First-principles data

At the r²SCAN level, GaTi2F9 (space group #164) (remark: the magnetic order is undecided) shows a total magnetic moment of 2.00 μB/formula unit.
According to GGA-PBE, NiCuCd4 (space group #180) has a magnetic moment per formula unit of 0.00 μB.
At the r²SCAN level, Sc2Th2Sn2O3 (space group #139) shows a total magnetic moment of 0.00 μB per formula unit.
At the r²SCAN+rVV10 level, Ba3In2O6 (space group #139) shows a M_tot of 0.00 μB per formula unit.
According to GGA-PBEsol, Fe12CoNi3 (space group #221) (remark: another spin order may be lower) has a total magnetic moment of 34.42 μB/formula unit.
According to r²SCAN, HoCuS2 (space group #62) (remark: 4f moments left out) has a magnetic moment of 0.00 μB per formula unit.
According to WC, Ti6PtPd (space group #123) (remark: another spin order may be lower) has a magnetic moment per formula unit of 1.27 μB.
At the HSE level, KHf3V8O24 (space group #1) shows a net moment per formula unit of 5.00 μB.
According to r²SCAN+rVV10, K3As2Br9 (space group P-3m1) has a magnetic moment of 0.00 μB/formula unit.
According to r²SCAN+rVV10, KAgO2 (space group #63) has a net magnetic moment of 0.00 μB/formula unit.
According to r²SCAN, V7O8 (space group #121) has a net moment of 0.00 μB/formula unit.
According to r²SCAN+rVV10, Sn2Sb2Te2Se3 (space group P-3m1) has a total magnetic moment of 0.00 μB/formula unit.
According to r²SCAN+rVV10, CaSnN2 (space group #43) has a M_tot of 0.00 μB per formula unit.
According to r²SCAN, Rb2SrCu3F12 (space group #12) has a net magnetic moment of 1.36 μB per formula unit.
At the r²SCAN+rVV10 level, TlV2Cl5 (space group P21/m) shows a total spin moment of 0.00 μB/formula unit.
At the LDA+U level, GeMnO3 (space group R-3) (remark: other calculations of this phase find no net moment) shows a net moment per formula unit of 3.0 μB.
At the r²SCAN level, LaMgSnF (space group #129) shows a total magnetic moment of 0.00 μB per formula unit.
At the r²SCAN level, RhPt5 (space group P4/mmm) shows a total magnetic moment per formula unit of 0.00 μ_B.
According to r²SCAN, ErZrCo2 (space group #225) (remark: another spin order may be lower) has a total magnetic moment of 4.26 μB per formula unit.
According to r²SCAN, CaAu3BiF2 (space group #115) has a total spin moment per formula unit of 0.00 μB.
According to GGA-PBEsol, Mg2Pt9Ir (space group #123) (remark: doubtful) has a net moment of 0.83 μB/formula unit.
According to r²SCAN, La2FeAlO6 (space group #123) (remark: another spin order may be lower) has a net magnetic moment of 2.31 μB/formula unit.
According to r²SCAN, NiAl2 (space group #62) has a total spin moment of 0.00 μB/formula unit.
At the r²SCAN+rVV10 level, Bi2InTe3 (space group I4/mmm) shows a total magnetic moment of 0.00 μB per formula unit.
At the r²SCAN level, LiCo2Rh (space group F-43m) shows a total magnetic moment of 4.57 μB per formula unit.
At the r²SCAN level, Na5W14O44 (space group #2) (remark: the magnetic order is undecided) shows a total spin moment of 1.00 μB/formula unit.
At the DFT-LDA level, AuMnC2O6 (space group #148) (remark: another spin order may be lower) shows a total spin moment per formula unit of 4.0 μB.
According to r²SCAN+U, LaBiZnFeO6 (space group #7) has a magnetic moment per formula unit of 0.00 μB.
At the HSE level, TaWCo6 (space group #25) (remark: another spin order may be lower) shows a total spin moment of 6.61 μB per formula unit.
At the r²SCAN level, Ge2N (space group #6) shows a magnetic moment per formula unit of 0.00 μB.
According to r²SCAN, EuZn13 (space group #226) has a net moment per formula unit of 7.11 μB.
According to r²SCAN+rVV10, Cu4Sn (space group #166) has a magnetic moment per formula unit of 0.00 μB.